compound	space group	method	result
Hf5MnCo4	P4/mmm	r2SCAN	volume of the unit cell (10 atoms) 157.9 Å³
orthorhombic zinc monoantimonide	Pbca, no. 61	r2SCAN	volume of the unit cell (16 atoms) 391.2 Å³